- Cu2RhO5 [C2/c]: DFT (r2SCAN) conventional cell volume 322.2 Å³, number of atoms in the cell 32, volume per atom 10.07 Å³